LaNi₂Si (#166)
functional: r2SCAN
constant-volume heat capacity at 50 K: 28.4 J/(mol K)
constant-volume heat capacity at 100 K: 60.4 J/(mol K)
constant-volume heat capacity at 200 K: 84.8 J/(mol K)
constant-volume heat capacity at 298 K: 92.4 J/(mol K)
constant-volume heat capacity at 600 K: 97.6 J/(mol K)
constant-volume heat capacity at 1000 K: 99.2 J/(mol K)

Ba₄SbAsO (#107)
functional: r2SCAN+rVV10
constant-volume heat capacity at 50 K: 97.3 J/(mol K)
constant-volume heat capacity at 100 K: 139.3 J/(mol K)
constant-volume heat capacity at 200 K: 162.4 J/(mol K)
constant-volume heat capacity at 298 K: 168.7 J/(mol K)
constant-volume heat capacity at 600 K: 172.9 J/(mol K)
constant-volume heat capacity at 1000 K: 174.3 J/(mol K)

TmCoO3 (Pnma)
functional: r2SCAN+U
constant-volume heat capacity at 50 K: 12.0 J/(mol K)
constant-volume heat capacity at 100 K: 32.5 J/(mol K)
constant-volume heat capacity at 200 K: 70.0 J/(mol K)
constant-volume heat capacity at 298 K: 92.0 J/(mol K)
constant-volume heat capacity at 600 K: 114.5 J/(mol K)
constant-volume heat capacity at 1000 K: 121.0 J/(mol K)

Ba₃Sr₂Si₂N₆ (#15)
functional: r2SCAN
constant-volume heat capacity at 50 K: 69 J/(mol K)
constant-volume heat capacity at 100 K: 135 J/(mol K)
constant-volume heat capacity at 200 K: 211 J/(mol K)
constant-volume heat capacity at 298 K: 254 J/(mol K)
constant-volume heat capacity at 600 K: 302 J/(mol K)
constant-volume heat capacity at 1000 K: 316 J/(mol K)

delafossite AgScO₂
functional: r2SCAN
constant-volume heat capacity at 50 K: 18.4 J/(mol K)
constant-volume heat capacity at 100 K: 36.4 J/(mol K)
constant-volume heat capacity at 200 K: 65.2 J/(mol K)
constant-volume heat capacity at 298 K: 80.0 J/(mol K)
constant-volume heat capacity at 600 K: 94.0 J/(mol K)
constant-volume heat capacity at 1000 K: 97.6 J/(mol K)

TlNi₂S₂ (#139)
functional: r2SCAN
constant-volume heat capacity at 50 K: 47.0 J/(mol K)
constant-volume heat capacity at 100 K: 80.0 J/(mol K)
constant-volume heat capacity at 200 K: 108.5 J/(mol K)
constant-volume heat capacity at 298 K: 117.0 J/(mol K)
constant-volume heat capacity at 600 K: 122.5 J/(mol K)
constant-volume heat capacity at 1000 K: 124.0 J/(mol K)

Cu₂CdGeTeSe₃ (#8)
functional: r2SCAN+rVV10
constant-volume heat capacity at 50 K: 78.4 J/(mol K)
constant-volume heat capacity at 100 K: 141.6 J/(mol K)
constant-volume heat capacity at 200 K: 180.8 J/(mol K)
constant-volume heat capacity at 298 K: 190.4 J/(mol K)
constant-volume heat capacity at 600 K: 197.6 J/(mol K)
constant-volume heat capacity at 1000 K: 198.4 J/(mol K)

NaErO₂ (#166)
functional: r2SCAN
constant-volume heat capacity at 50 K: 14.4 J/(mol K)
constant-volume heat capacity at 100 K: 38.8 J/(mol K)
constant-volume heat capacity at 200 K: 70.8 J/(mol K)
constant-volume heat capacity at 298 K: 84.0 J/(mol K)
constant-volume heat capacity at 600 K: 95.2 J/(mol K)
constant-volume heat capacity at 1000 K: 98.0 J/(mol K)

KLiHfCl₆ (#163)
functional: r2SCAN+rVV10
constant-volume heat capacity at 50 K: 80.1 J/(mol K)
constant-volume heat capacity at 100 K: 144.9 J/(mol K)
constant-volume heat capacity at 200 K: 195.3 J/(mol K)
constant-volume heat capacity at 298 K: 210.6 J/(mol K)
constant-volume heat capacity at 600 K: 220.5 J/(mol K)
constant-volume heat capacity at 1000 K: 223.2 J/(mol K)

NaTl₂MoF₆ (#225)
functional: r2SCAN+U
constant-volume heat capacity at 50 K: 96 J/(mol K)
constant-volume heat capacity at 100 K: 153 J/(mol K)
constant-volume heat capacity at 200 K: 204 J/(mol K)
constant-volume heat capacity at 298 K: 225 J/(mol K)
constant-volume heat capacity at 600 K: 242 J/(mol K)
constant-volume heat capacity at 1000 K: 247 J/(mol K)

Ca₂HfZrO₆ (#14)
functional: r2SCAN
constant-volume heat capacity at 50 K: 28 J/(mol K)
constant-volume heat capacity at 100 K: 86 J/(mol K)
constant-volume heat capacity at 200 K: 163 J/(mol K)
constant-volume heat capacity at 298 K: 200 J/(mol K)
constant-volume heat capacity at 600 K: 234 J/(mol K)
constant-volume heat capacity at 1000 K: 244 J/(mol K)

Sr3NiScO6 (C2/c)
functional: r2SCAN+U
constant-volume heat capacity at 50 K: 32 J/(mol K)
constant-volume heat capacity at 100 K: 98 J/(mol K)
constant-volume heat capacity at 200 K: 186 J/(mol K)
constant-volume heat capacity at 298 K: 226 J/(mol K)
constant-volume heat capacity at 600 K: 261 J/(mol K)
constant-volume heat capacity at 1000 K: 270 J/(mol K)